Ti$_2$HfS$_6$ [C2/m] by SevenNet-l3i5 (machine-learned potential) → unit cell volume (Z = 2) 373.1 Å³, volume per atom 20.73 Å³